Calculated properties

| Compound | Space group | System | Functional | Chemical isomer shift of antimony with respect to InSb [mm/s] | Nuclear quadrupole coupling constant of antimony [mm/s] | Electric field gradient (EFG) Vzz at antimony nuclei [×10²¹ V/m²] | Asymmetry parameter of the electric field gradient at Sb |
|---|---|---|---|---|---|---|---|
| SnPd2SrSb | P4/nmm, no. 129 | 121Sb nuclear gamma resonance (NGR) spectrum | r²SCAN | 1.32 | -1.87 | 4.27 | 0.00 |
| Pd7HfSb2 | I4/mmm, no. 139 | 121Sb nuclear gamma resonance (NGR) spectrum | r²SCAN | 1.28 | 2.65 | -6.05 | 0.00 |
| CdSbO2I | P21/m, no. 11 | 121Sb nuclear gamma resonance (NGR) spectrum | r²SCAN | -4.69 | 13.13 | -30.0 | 0.47 |
| Pt2Ni6Sb | P-1, no. 2 | 121Sb nuclear gamma resonance (NGR) spectrum | r²SCAN | 3.23 | 3.17 | -7.23 | 0.77 |
| Rh6CaSiSb3 | P-6m2, no. 187 | 121Sb nuclear gamma resonance (NGR) spectrum | r²SCAN | 1.87 | -5.23 | 11.9 | 0.84 |
| SnLa4SbSe2 | P2/m, no. 10 | 121Sb nuclear gamma resonance (NGR) spectrum | r²SCAN+rVV10 | 1.16 | -1.09 | 2.49 | 0.52 |
| Zr3Pd4Bi2Sb2 | I-42m | 121Sb Mössbauer spectrum | r²SCAN | 1.74 | 3.42 | -7.81 | 0.11 |
| Cd2SbBr | I-42d, no. 122 | 121Sb nuclear gamma resonance (NGR) spectrum | r²SCAN+rVV10 | 1.03 | 0.07 | -0.17 | 0.00 |
| Cs4Ag2SbP | Amm2 | 121Sb Mössbauer spectrum | r²SCAN+rVV10 | 1.12 | 4.76 | -10.9 | 0.12 |
| Eu2Sr2SbAsO | I4mm, no. 107 | 121Sb nuclear gamma resonance (NGR) spectrum | r²SCAN+rVV10 | 1.70 | 1.54 | -3.50 | 0.00 |
| SbO2F | Pnna, no. 52 | 121Sb nuclear gamma resonance (NGR) spectrum | r²SCAN | 6.90 | 10.74 | -24.5 | 0.49 |
| Rb3Sb2Br9 | P-3m1, no. 164 | 121Sb nuclear gamma resonance (NGR) spectrum | r²SCAN+rVV10 | -8.70 | 1.64 | -3.75 | 0.00 |
| AuPd14Sb | Amm2, no. 38 | 121Sb nuclear gamma resonance (NGR) spectrum | r²SCAN | 1.11 | -3.95 | 9.02 | 0.21 |
| Pt5MgSb | P4/mmm, no. 123 | 121Sb nuclear gamma resonance (NGR) spectrum | r²SCAN | 2.50 | 0.29 | -0.66 | 0.00 |
| AlAg2SbSe4 | P1, no. 1 | 121Sb nuclear gamma resonance (NGR) spectrum | r²SCAN+rVV10 | -5.98 | 4.50 | -10.3 | 0.18 |
| CdNaSb | Pnma, no. 62 | 121Sb nuclear gamma resonance (NGR) spectrum | r²SCAN+rVV10 | 0.77 | 4.48 | -10.2 | 0.67 |